r²SCAN predicts that MnFeSi (P-62m) has an energy above hull of 12 meV/atom, a cohesive energy of 4.53 eV/atom, a states at Fermi level of 0.52 per eV per atom, an unenhanced Sommerfeld coefficient of 3.66 mJ/(mol K²) and a density of 6.36 g/cm³.